Calculated properties

formula & symmetry & method & result \\
\hline
MgScSn2 & P4/mmm & AM05 & D(E) averaged from about 0.2 eV below to about 0.2 eV above E$_{F}$ 0.526 states/eV per atom \\
Ag2HgI4 & I-4 & r2SCAN+rVV10 and r2SCAN & longitudinal piezoelectric e constant maximised over direction 0.37 C/m²; largest longitudinal piezoelectric charge coefficient 23.8 pC/N; maximum piezoelectric strain constant in shear 44.7 pC/N; abs(d$_{h}$) 0.0 pC/N; maximum longitudinal piezoelectric voltage coefficient 260 mV m/N; largest electromechanical coupling k_t² 5.5 % \\
stibnite (Sb$_{2}$S$_{3}$) & - & r2SCANh & elastic stiffness constant C$_{33}$ 32.0 GPa; elastic stiffness constant C$_{44}$ 26.8 GPa; elastic stiffness constant C$_{66}$ 6.7 GPa \\
C11H12F6 & P-1 & r2SCAN+rVV10 & C 2p orbital occupancy per atom 2.6; normalized first moment of the occupied C 2p projected density of states about the VBM -5.33 eV; H 1s orbital occupancy per atom 0.7; normalized first moment of the occupied H 1s projected density of states about the VBM -5.63 eV; F 2p orbital occupancy per atom 5.1; normalized first moment of the occupied F 2p projected density of states about the VBM -6.51 eV \\